calcium iridate (CaIrO3) [Cmcm, #63] by GGA-PBEsol -> magnetic moment 0.40 μB per formula unit
ScHf5C6 [P4/mmm] by r²SCAN -> net moment 0.00 μB/formula unit